amorphous Hf2Si2O5N2, F on N's site, mean over sites by HSE06 (remark: this method failed its lab check in oxides; a learned potential made the glass; only 2 of 6 sites gave a value) -> effective correlation energy U (charge 0) 2.28 eV
BaHgSiS4 (Ama2) by r2SCAN+rVV10 shifted to the HSE06 gap -> onset of direct absorption at 1 per μm 3.54 eV, computed onset above band gap 0.35 eV, onset of direct absorption at 10 per μm 3.69 eV, direct absorption at 589 nm 0.00 per μm, efficiency of an ideal solar cell 0.5 μm thick by direct absorption 1.1 %
Br2 I4 Rb2 W1 (I4/mmm) by SevenNet-l3i5 (machine-learned potential) (remark: without LO-TO splitting) -> highest zone-center phonon frequency 208 cm-1
Rh1 Sc1 Sn4 (I4/mcm) by r2SCAN -> plasma frequency 2.91 eV, rms Fermi velocity 4.59 ×10⁵ m/s, resistivity times mean free path 28.5 ×10⁻¹⁶ Ω m², lowest plasma frequency 2.86 eV, highest plasma frequency 2.93 eV, resistivity times mean free path along best axis 28.4 ×10⁻¹⁶ Ω m²
Pd14 Ti1 V1 (P4/mmm) by r2SCAN -> magnetisation 0.059 T, spin polarisation at Fermi level 14 %
Pt1 V1 (P4/nmm), on the lattice of VNi by r2SCAN -> computed band gap 0.00 eV
Ga1 Li1 Rb2 Sb2 (Ibam) by r2SCAN+rVV10 shifted to the HSE06 gap -> refractive index at 589 nm (along a) 3.48, refractive index at 589 nm (along b) 3.09, refractive index at 589 nm (along c) 3.73
Fe3 Pd5 Pt2 (P4/mmm) by WC -> computed band gap 0.00 eV